First-principles data

Compound  Symmetry  Method  Remark  Result
FePt2Ni  P4/mmm, #123  EAM (force field)  -  volume of the unit cell (Z = 1) 50.90 Å³
IrCoNi6Si8  Pm, #6  GFN1-xTB (tight binding)  doubtful: it relaxed to a cell whose proportions differ from the given one's by over 8%  cell volume 220.4 Å³; number of formula units Z 1
fresnoite-type Ba2TiGe2O8  P4bm, #100  r2SCAN  -  cell volume V (Z = 2) 412.9 Å³
HgSnBi2  Fm-3m, #225  PBEsol  -  cell volume V 442.9 Å³; number of formula units Z 4